DFT results

[r2SCAN+rVV10] trigonal Mg₄Nb₂O₉ [P-3c1]: total spin moment = 0.00 μB/formula unit
[DFT (r2SCAN)] rhombohedral Ba₂EuBiO₆ [R-3] (remark: the magnetic order is undecided): total magnetic moment per formula unit = 6.0 μB